LaYPt2Ga2 [P-3m1] by r²SCAN (remark: metallic, and in good metals electrons carry most of the heat) -> B/G ratio 3.53, speed of sound (longitudinal) 3.75 km s⁻¹, transverse elastic wave velocity vt 1.70 km s⁻¹, mean sound velocity vm 1.92 km s⁻¹, Debye temperature θD 206 K, minimum phonon thermal conductivity 0.52 W/(m K)
In2SnTe [I-42d] by r2SCAN+rVV10 -> B/G ratio 2.30, speed of sound (longitudinal) 3.33 km s⁻¹, transverse elastic wave velocity vt 1.75 km s⁻¹, mean sound velocity vm 1.96 km s⁻¹, Debye temperature θD 177 K, minimum phonon thermal conductivity 0.35 W/(m K)
strontium lanthanum yttrium selenide (SrLaY₂Se₄) [No. 10] by r2SCAN+rVV10 (remark: metallic, and in good metals electrons carry most of the heat) -> B/G ratio 1.78, speed of sound (longitudinal) 4.72 km s⁻¹, transverse elastic wave velocity vt 2.68 km s⁻¹, mean sound velocity vm 2.98 km s⁻¹, Debye temperature θD 299 K, minimum phonon thermal conductivity 0.64 W/(m K)
Cu2 In1 S1 Se2 [No. 9] by r²SCAN (remark: metallic, and in good metals electrons carry most of the heat) -> B/G ratio 3.18, speed of sound (longitudinal) 4.25 km s⁻¹, transverse elastic wave velocity vt 2.00 km s⁻¹, mean sound velocity vm 2.25 km s⁻¹, Debye temperature θD 240 K, minimum phonon thermal conductivity 0.59 W/(m K)
Mg-Hf-Ru-Ir compound MgHfRuIr [No. 216] by r²SCAN (remark: metallic, and in good metals electrons carry most of the heat) -> B/G ratio 2.12, speed of sound (longitudinal) 4.84 km s⁻¹, transverse elastic wave velocity vt 2.61 km s⁻¹, mean sound velocity vm 2.91 km s⁻¹, Debye temperature θD 345 K, minimum phonon thermal conductivity 0.89 W/(m K)
lithium lutetium tungsten oxide (LiLuW₂O₈) [No. 13] by r²SCAN -> B/G ratio 2.25, speed of sound (longitudinal) 4.59 km s⁻¹, transverse elastic wave velocity vt 2.42 km s⁻¹, mean sound velocity vm 2.71 km s⁻¹, Debye temperature θD 354 K, minimum phonon thermal conductivity 1.0 W/(m K)
C18H24CdN10O6 [P-1] by r2SCAN+rVV10 -> B/G ratio 2.41, speed of sound (longitudinal) 4.01 km s⁻¹, transverse elastic wave velocity vt 2.07 km s⁻¹, mean sound velocity vm 2.32 km s⁻¹, Debye temperature θD 330 K, minimum phonon thermal conductivity 1.0 W/(m K)
calcium palladium copper antimonide (Ca₂PdCuSb₂) [No. 187] by r²SCAN (remark: metallic, and in good metals electrons carry most of the heat) -> B/G ratio 2.03, speed of sound (longitudinal) 4.17 km s⁻¹, transverse elastic wave velocity vt 2.27 km s⁻¹, mean sound velocity vm 2.54 km s⁻¹, Debye temperature θD 261 K, minimum phonon thermal conductivity 0.58 W/(m K)